Calculations on Sc2FeRu4RhB2 (P4/mbm) with r2SCAN yield an E_hull of 23 meV/atom, a cohesive energy of the solid of 6.14 eV/atom, an electronic density of states at the Fermi level N(E_F) of 0.67 per eV per atom, a Sommerfeld constant without mass enhancement of 15.7 mJ/(mol K²) and a density of 8.66 g cm⁻³. With r2SCAN, we obtain for RhPdZn6 (Fmmm) an E_hull of 90 meV/atom, a cohesive energy of the solid of 2.59 eV/atom, an electronic density of states at the Fermi level N(E_F) of 0.31 per eV per atom, a Sommerfeld constant without mass enhancement of 5.92 mJ/(mol K²) and a density of 9.00 g cm⁻³. With r2SCAN, we obtain for LaPdGa3 (I4mm) an E_hull of 19 meV/atom, a cohesive energy of the solid of 4.11 eV/atom, an electronic density of states at the Fermi level N(E_F) of 0.41 per eV per atom, a Sommerfeld constant without mass enhancement of 4.90 mJ/(mol K²) and a density of 7.54 g cm⁻³. Calculations on BaAg2Zn3 (P6/mmm) with r2SCAN yield an E_hull of 70 meV/atom, a cohesive energy of the solid of 2.20 eV/atom, an electronic density of states at the Fermi level N(E_F) of 0.48 per eV per atom, a Sommerfeld constant without mass enhancement of 6.84 mJ/(mol K²) and a density of 7.22 g cm⁻³.